Nd1 O4 Rb5 (space group Pmmn) was studied in r2SCAN+rVV10, where its nearest neighbours (Nd–O) equals 2.25 Å and its nearest neighbours (Rb–O) equals 2.79 Å.

Co3 Ni3 V2 (space group Pmmm) was studied in DFT-r2SCAN, where its nearest neighbours (Co–Ni) equals 2.47 Å, its nearest neighbours (V–Co) equals 2.47 Å and its nearest neighbours (Ni–Ni) equals 2.48 Å.

La2PdSn3 (space group Cm) was studied in DFT-r2SCAN, where its nearest neighbours (Pd–Sn) equals 2.67 Å and its nearest neighbours (La–Sn) equals 3.27 Å.

Mg1 Pd1 Pt1 Zn1 (space group F4̄3m) was studied in DFT-r2SCAN, where its nearest neighbours (Mg–Pd) equals 2.67 Å, its nearest neighbours (Mg–Pt) equals 2.67 Å and its nearest neighbours (Pd–Zn) equals 2.67 Å.

Within r2SCAN+rVV10, TlAuBr2Cl2 (space group C2/c) is found to have a nearest neighbours (Au–Cl) of 2.30 Å, a nearest neighbours (Au–Br) of 2.46 Å and a nearest neighbours (Tl–Cl) of 3.34 Å.

Within r2SCAN+rVV10, Si1 Te1 Ti1 (space group P4/nmm) is found to have a nearest neighbours (Si–Si) of 2.50 Å, a nearest neighbours (Ti–Si) of 2.66 Å and a nearest neighbours (Ti–Te) of 2.82 Å.

Ni5 Rh4 Ru1 (space group C2/m) was studied in DFT-r2SCAN, where its nearest neighbours (Ni–Rh) equals 2.51 Å, its nearest neighbours (Ni–Ni) equals 2.57 Å and its nearest neighbours (Ni–Ru) equals 2.58 Å.

Ni1 Rh1 Ta1 (space group P6₃/mmc) was studied in DFT-r2SCAN, where its nearest neighbours (Ta–Ni) equals 2.45 Å and its nearest neighbours (Rh–Rh) equals 2.65 Å.